* KNi2P2 [I4/mmm]: PBEsol, harmonic PBEsol first phonon gap edge ratio (upper/lower, 1 if gapless) 1.46, ZPE (PBEsol) 38.5 meV atom⁻¹, vibrational contribution to the entropy at T = 298 K from DFT-PBEsol 152.5 J/(mol K), constant-volume heat capacity at 298 K (PBEsol, harmonic approximation) 112.5 J/(mol K)
* Ba2Cd(BO3)2 [R-3m]: PBEsol, harmonic PBEsol first phonon gap edge ratio (upper/lower, 1 if gapless) 1.55, ZPE (PBEsol) 77.9 meV atom⁻¹, vibrational contribution to the entropy at T = 298 K from DFT-PBEsol 253 J/(mol K), constant-volume heat capacity at 298 K (PBEsol, harmonic approximation) 197 J/(mol K)
* ordered PdIn0.5Al0.5 [Fm-3m]: PBEsol, harmonic PBEsol first phonon gap edge ratio (upper/lower, 1 if gapless) 1.13, ZPE (PBEsol) 25.4 meV atom⁻¹, vibrational contribution to the entropy at T = 298 K from DFT-PBEsol 79.6 J/(mol K)
* TbB2C2 [P4/mbm], element: Tb: PBEsol, harmonic PBEsol first phonon gap edge ratio (upper/lower, 1 if gapless) 1.36, ZPE (PBEsol) 108.8 meV atom⁻¹, vibrational contribution to the entropy at T = 298 K from DFT-PBEsol 66.5 J/(mol K), phonon band centre of the Tb sublattice (DFT-PBEsol) 125 cm⁻¹, mean force constant of Tb (PBEsol) 164 N/m, Tb RMS thermal displacement per Cartesian direction at 0 K from PBEsol 0.030 Å
* LiZnGa [P-6m2]: PBEsol, harmonic PBEsol first phonon gap edge ratio (upper/lower, 1 if gapless) 1.12, ZPE (PBEsol) 33.8 meV atom⁻¹, vibrational contribution to the entropy at T = 298 K from DFT-PBEsol 101.1 J/(mol K)
* LaC6 [R-3m]: PBEsol, harmonic PBEsol first phonon gap edge ratio (upper/lower, 1 if gapless) 1, ZPE (PBEsol) 139.5 meV atom⁻¹, vibrational contribution to the entropy at T = 298 K from DFT-PBEsol 82.6 J/(mol K), constant-volume heat capacity at 298 K (PBEsol, harmonic approximation) 82.6 J/(mol K)
* CaCdN [P4/nmm]: PBEsol, harmonic PBEsol first phonon gap edge ratio (upper/lower, 1 if gapless) 1.04, ZPE (PBEsol) 42.7 meV atom⁻¹, vibrational contribution to the entropy at T = 298 K from DFT-PBEsol 89.1 J/(mol K)
* Li3AlP2 [I-42d]: PBEsol, harmonic PBEsol first phonon gap edge ratio (upper/lower, 1 if gapless) 1, ZPE (PBEsol) 56.5 meV atom⁻¹, vibrational contribution to the entropy at T = 298 K from DFT-PBEsol 116.4 J/(mol K), constant-volume heat capacity at 298 K (PBEsol, harmonic approximation) 124.2 J/(mol K)
* BaPtO3 (barium platinate) [P6_3mc]: PBEsol, harmonic PBEsol first phonon gap edge ratio (upper/lower, 1 if gapless) 1.13, ZPE (PBEsol) 58.7 meV atom⁻¹, vibrational contribution to the entropy at T = 298 K from DFT-PBEsol 122.5 J/(mol K)
* KIn(CN2)2 [C2/m]: PBEsol, harmonic PBEsol first phonon gap edge ratio (upper/lower, 1 if gapless) 1.66, ZPE (PBEsol) 97.5 meV atom⁻¹, vibrational contribution to the entropy at T = 298 K from DFT-PBEsol 163.2 J/(mol K), constant-volume heat capacity at 298 K (PBEsol, harmonic approximation) 138.4 J/(mol K)
* AcAu2Si2 [I4/mmm], element: Au: PBEsol, harmonic PBEsol first phonon gap edge ratio (upper/lower, 1 if gapless) 1.06, ZPE (PBEsol) 28.3 meV atom⁻¹, vibrational contribution to the entropy at T = 298 K from DFT-PBEsol 193.5 J/(mol K), phonon band centre of the Au sublattice (DFT-PBEsol) 88 cm⁻¹, mean force constant of Au (PBEsol) 120 N/m, Au RMS thermal displacement per Cartesian direction at 0 K from PBEsol 0.0344 Å
* TiPd3Zn2H [P4/mmm]: PBEsol, harmonic PBEsol first phonon gap edge ratio (upper/lower, 1 if gapless) 2.11, ZPE (PBEsol) 49.9 meV atom⁻¹, vibrational contribution to the entropy at T = 298 K from DFT-PBEsol 205.8 J/(mol K)